DFT results

1. Li3 Mn1 P3 Sn1 (Pmmn): r²SCAN cell volume (Z = 2) 299.0 Å³, volume per atom 18.69 Å³
2. In2 Sn2 Te5 (P-3m1): LDA cell volume 268.4 Å³, number of atoms in the cell 9
3. Cd4 Cs1 P3 (P4/mmm): r²SCAN cell volume (Z = 1) 211.0 Å³, volume per atom 26.38 Å³
4. NaFeO2 (C2/m): r²SCAN cell volume 84.24 Å³, number of formula units Z 2
5. Al2 Fe4 Nb1 Ta1 (R-3m): MACE-MPA-0 (machine-learned potential) cell volume (hexagonal axes) 311.5 Å³, number of atoms in the cell 24
6. Ag2 F5 Rb1 (Cmmm): r²SCAN cell volume (Z = 2) 257.3 Å³
7. ScNbP2 (P4/mmm): PET-OMAD-S (machine-learned potential) cell volume (4 atoms) 66.51 Å³
8. Ag1 In1 Ir1 Mg1 (P-43m): MACE-MPA-0 (machine-learned potential) cell volume 279.1 Å³, number of formula units Z 4, volume per atom 17.44 Å³
9. Os1 Ta5 (Cmmm): r²SCAN cell volume 206.8 Å³, number of atoms in the cell 12
10. B8 Ti3 Zr1 (P6/mmm): PBE cell volume 108.5 Å³, number of formula units Z 1
11. Zr6FeCo5 (Cmmm): PET-OMat-S (machine-learned potential) cell volume (Z = 2) 389.6 Å³, volume per atom 16.23 Å³
12. In4 N5 Y1 (I-4m2): r²SCAN cell volume (20 atoms) 322.3 Å³
13. NbSeS (P-3m1): rev-vdW-DF2 cell volume (Z = 2) 122.3 Å³
14. CaSe (F-43m): MACE-MPA-0 (machine-learned potential) cell volume (Z = 4) 292.3 Å³, volume per atom 36.53 Å³
15. gamma-nitrogen (N): rev-vdW-DF2 cell volume (4 atoms) 85.55 Å³
16. Co3 Pd1 (I4/mmm): MACE-MPA-0 (machine-learned potential) cell volume 97.94 Å³, number of atoms in the cell 8
17. Al1 Ga2 In1 P4 (Cm): LDA cell volume (16 atoms) 335.8 Å³
18. AlInGa10P8As4 (Cm): r²SCAN cell volume (Z = 2) 1033 Å³, volume per atom 21.52 Å³
19. Br8 K6 Pu1 (R-3): r²SCAN+rVV10 cell volume (hexagonal axes, Z = 3) 1556 Å³
20. C4 Cd1 Cu2 N4 (C2/m): r²SCAN cell volume 369.2 Å³, number of atoms in the cell 22
21. Ba1 Fe2 S2 Se2 (C2/m): r²SCAN cell volume (14 atoms) 346.4 Å³
22. Nb5 Te4 (I4/m): r²SCAN+rVV10 cell volume (18 atoms) 393.3 Å³
23. In2 Pd1 Pt1 (Fm-3m): HSE06 cell volume (Z = 4) 280.7 Å³, volume per atom 17.54 Å³
24. Ag1 Al1 Zn2 (F-43m): PET-MAD-S 1.6 (machine-learned potential) cell volume (Z = 4) 248.6 Å³, volume per atom 15.54 Å³
25. Ce3 Np1 S8 Tl3 (R-3m): r²SCAN+rVV10 cell volume (hexagonal axes, Z = 3) 1328 Å³, volume per atom 29.51 Å³
26. Ca1 Cl8 Na2 U1 (P2/m): r²SCAN+U cell volume (12 atoms) 343.1 Å³
27. Al1 O3 Sc1 (R-3c): r²SCAN cell volume (hexagonal axes) 282.5 Å³, number of formula units Z 6
28. Ge3Si (P3m1): LDA cell volume 174.3 Å³, number of atoms in the cell 8, volume per atom 21.79 Å³
29. Hf1 Re2 (P63/mmc): PET-MAD-S 1.6 (machine-learned potential) cell volume (12 atoms) 203.6 Å³
30. (H3O)CoBr3 (P63): r²SCAN cell volume 293.1 Å³, number of atoms in the cell 16
31. K2 O3 Sn1 Zn1 (P213): r²SCAN cell volume 586.9 Å³, number of atoms in the cell 28
32. Cl1 Hg1 Li1 O1 (Pmma): r²SCAN+rVV10 cell volume (16 atoms) 285.6 Å³, volume per atom 17.85 Å³